1. L10 NbIr: DFT (PBE) volume of the unit cell (2 atoms) 31.97 Å³
2. Fe6GaSn [P-6m2]: DFT (PBEsol) volume of the unit cell (8 atoms) 99.03 Å³